Simulation summary

r²SCAN predicts that CrCu3 (space group I4/mmm) (remark: not the ground state) has a magnetic moment of 4.01 μB per formula unit.

PBE predicts that cubic Fe₂SiS₄ (space group Fd-3m) has a magnetic moment per formula unit of 0.00 μB.

LDA (VWN) gives orthorhombic VFeIrPt (space group Pmmm) (remark: doubtful) a magnetic moment per formula unit of 1.31 μB.

r²SCAN predicts that rhombohedral Bi₂Cu₃S₅ (space group R-3m) has a net moment per formula unit of 0.00 μB.

PBE predicts that Eu2ScO3Cl (space group P4/nmm) has a magnetic moment of 14.0 μB/formula unit.

PBEsol predicts that Ca3Mn2CoRu3As6 (space group F222) (remark: another spin order may be lower) has a total magnetic moment per formula unit of 3.27 μB.

LDA gives trigonal Ni₂SnSe₃ (space group P-3m1) a total magnetic moment per formula unit of 0.00 μB.

PBEsol gives tetragonal MnFeCo₃Ni₃ (space group P-4m2) (remark: another spin order may be lower) a total magnetic moment of 11.15 μB/formula unit.